compound  space group  method  remark  result
WTiO<sub>5</sub>  #2  r2SCAN+U  without LO-TO splitting  highest-frequency Γ mode without LO–TO splitting 966 cm^-1
SnAg<sub>2</sub>BaTeS<sub>3</sub>  #1  r2SCAN+rVV10  -  Sn–S nearest-neighbor distance 2.40 Å; Ag–S nearest-neighbor distance 2.44 Å; Ag–Te nearest-neighbor distance 2.67 Å; Ba–S nearest-neighbor distance 3.28 Å